## triclinic cesium cadmium indium bromide CsCd2InBr8 [P-1, triclinic]
r²SCAN+rVV10 results
average Bader volume of Cs: 40.2 Å^3
average Bader volume of Cd: 18.9 Å^3
average Bader volume of In: 15.1 Å^3
average Bader volume of Br: 37.5 Å^3

## cubic palladium phosphide Pd2P [Fm-3m, cubic]
r2SCAN results
average Bader volume of Pd: 16.2 Å^3
average Bader volume of P: 13.6 Å^3

## monoclinic TlMoHBr6 [C2, monoclinic]
r²SCAN+U+rVV10 results
average Bader volume of Tl: 26.3 Å^3
average Bader volume of Mo: 15.0 Å^3
average Bader volume of H: 3.5 Å^3
average Bader volume of Br: 36.6 Å^3

## tetragonal Y-Ir-Ga compound YIr2Ga2 [I4/mmm, tetragonal]
r2SCAN results
average Bader volume of Y: 15.3 Å^3
average Bader volume of Ir: 22.2 Å^3
average Bader volume of Ga: 14.4 Å^3